DFT results

Task: estimate the r2SCAN+rVV10 result for BiSn<sub>2</sub> [Fmmm, no. 69].
Answer: E<sub>form</sub> 0.10 eV/atom

Task: estimate the r²SCAN result for AmScSe<sub>3</sub> [Cmcm, no. 63].
Answer: E<sub>form</sub> -1.87 eV/atom